Computed values

orthorhombic Ag2HgSiTe2Se2 (Fmm2, no. 42) by r2SCAN => r2SCAN gap without the coupling 0.17 eV
monoclinic magnesium titanium tantalum nitride (Mg2TiTa2N6) (C2/m, no. 12) by HSE06 with spin–orbit coupling => undoped Seebeck coefficient (best conducting, 900 K) -34 μV/K, undoped Seebeck coefficient (second, 900 K) 146 μV/K, undoped Seebeck coefficient (third, 900 K) -469 μV/K
orthorhombic magnesium copper silicide (MgCuSi) (Imm2, no. 44) by r2SCAN => states at the Fermi level per eV per atom of its element (Cu 3d) 0.058, states at the Fermi level per eV per atom of its element (Si 3p) 0.27
P-3m1 La2O3 (0001) grown on Cmce BaB2Se6 (001) by r²SCAN+rVV10 with HSE06 band edges => valence offset (film less substrate) -1.16 eV, conduction offset (film less substrate) 1.53 eV
NaTlZnCl4 (P21/m) by HSE06 => calculated least direct gap 5.42 eV, calculated band gap with spin-orbit coupling 4.92 eV, calculated least direct gap with spin-orbit coupling 5.19 eV
In4AlP2As3 (Imm2), neutral P vacancy (next to 4 In), 30-atom cell by HSE06 => calculated widest gap near the Fermi level 0.946 eV, calculated gap between filled and empty levels 0.000 eV
cubic strontium cobalt tantalum oxide (Sr2CoTaO6) (Fm-3m, no. 225) by r2SCAN => energy above hull 0.0 meV/atom, cohesive energy 6.16 eV/atom, density 7.25 g/cm³, formation energy with spin-orbit coupling -2.830 eV/atom
BaY2O4 (Fd-3m) by SevenNet-l3i5 (machine-learned potential) (remark: without LO-TO splitting) => highest zone-center phonon 533 cm⁻¹
Sc3GeTe2 (C2/c) by r2SCAN => plasma frequency 3.20 eV, rms Fermi velocity 4.86 ×10⁵ m/s, resistivity times mean free path 24.1 ×10⁻¹⁶ Ω m², lowest plasma frequency 2.89 eV, highest plasma frequency 3.39 eV, resistivity times mean free path along best axis 21.2 ×10⁻¹⁶ Ω m²
Ti2MoNi (Fm-3m) by r2SCAN => interband ε2 (0.5 eV) 87, interband ε2 (0.75 eV) 70, interband ε2 (1 eV) 68, interband ε2 (1.25 eV) 50, interband ε2 (1.5 eV) 38, interband ε2 (2 eV) 25
ScPd4Ga (C2/m) by r2SCAN => bulk modulus 151 GPa
trigonal RbRuTeO6 (P312, no. 149) by HSE06 => calculated least direct gap 2.39 eV
Sr2CuZn3Ge4 (P-4m2) by r2SCAN => states at the Fermi level per eV per atom of its element (Sr 4d) 0.25, states at the Fermi level per eV per atom of its element (Cu 3d) 0.16, states at the Fermi level per eV per atom of its element (Zn 3d) 0.015, states at the Fermi level per eV per atom of its element (Ge 4s) 0.025, states at the Fermi level per eV per atom of its element (Ge 4p) 0.40
EuB2H6 (C2/m) by HSE06 => calculated band gap 2.79 eV
tetragonal Pd2Au intermetallic (I4/mmm, no. 139) by r2SCAN => resistivity times mean free path along worst axis 9.20 ×10⁻¹⁶ Ω m²
monoclinic silver copper plutonium oxide (Ag3Cu2PuO6) (C2/m, no. 12) by r²SCAN+U => field gradient Vzz (Cu) -12.9 ×10²¹ V/m², field gradient's asymmetry (Cu) 0.07, quadrupole coupling size (Cu) 68.7 MHz, highest NQR line (Cu) 34.4 MHz
rhombohedral TlY(BO3)2 (R-3, no. 148) by r2SCAN => nearest neighbours (B–O) 1.38 Å, nearest neighbours (Tl–O) 2.27 Å, nearest neighbours (Y–O) 2.27 Å
O1-nickel(IV) oxide (P-3m1, no. 164), Rh on the Ni site by the study of a defect (r²SCAN+rVV10, along one configuration coordinate) => width of the defect's emission band at half its height, at 300 K 0.14 eV
trigonal strontium zinc arsenide (SrZn2As2) (P-3m1, no. 164) by HSE06 => calculated least direct gap 1.15 eV, calculated band gap with spin-orbit coupling 1.06 eV
rhombohedral cesium potassium copper antimonide (Cs3K2CuSb2) (R-3m, no. 166) by r²SCAN+rVV10 shifted to the HSE06 gap => calculated onset above band gap 0.27 eV, onset of direct absorption at 10 per μm 2.54 eV, direct absorption at 589 nm 0.00 per μm, efficiency of an ideal solar cell 0.5 μm thick by direct absorption 16.3 %
cubic cesium lead tribromide (Pm-3m, no. 221) by HSE06 => calculated band gap 2.13 eV
orthorhombic La3Ga5Al6 intermetallic (Pmmn, no. 59) by r2SCAN => formation energy -0.52 eV per atom
CsSrYCl6 (P312) by r²SCAN+rVV10 => quadrupole coupling size (Cl) 6.17 MHz, highest NQR line (Cl) 3.26 MHz
P63/mmc MoS2 (0001) grown on Cmc21 Zn2PN3 (100) by r²SCAN+rVV10 with HSE06 band edges => valence offset (film less substrate) 0.0706 eV, conduction offset (film less substrate) -2.70 eV